Simulation summary

## La4Ag3In [#166]
r2SCAN results
wavelength of the reflectance dip: 630 nm
reflectance at the dip: 52 %

## Er4Rh7Ge6 [Im-3m]
r2SCAN results
wavelength of the reflectance dip: 440 nm
reflectance at the dip: 44 %

## Ti4Ta2Nb2W [#2]
r2SCAN results
wavelength of the reflectance dip: 530 nm
reflectance at the dip: 47 %

## YPt5Al [#123]
r2SCAN results
wavelength of the reflectance dip: 600 nm
reflectance at the dip: 52 %

## MgCuGe [#139]
r2SCAN results
wavelength of the reflectance dip: 420 nm
reflectance at the dip: 39 %

## TaV3C2As2 [P3m1]
r2SCAN results
wavelength of the reflectance dip: 400 nm
reflectance at the dip: 41 %

## Sc3PSe2 [C2/m]
r2SCAN results
wavelength of the reflectance dip: 610 nm
reflectance at the dip: 18 %

## Sc4HfN5 [#71]
r2SCAN results
wavelength of the reflectance dip: 690 nm
reflectance at the dip: 1 %